We ran r2SCAN meta-GGA on the (11-20) surface of SrScPt2Ga2 [P-3m1] (8.8 Å film) and found that its DOS near EF (about ±0.2 eV) is 0.621 states/eV per atom.

We ran r2SCAN meta-GGA on YPtSn [Pnma] and found that its stiffness coefficient c11 is 173 GPa, its stiffness coefficient c12 is 66.5 GPa, its stiffness coefficient c13 is 69.2 GPa, its stiffness coefficient c22 is 191 GPa, its stiffness coefficient c23 is 130 GPa and its stiffness coefficient c33 is 189 GPa.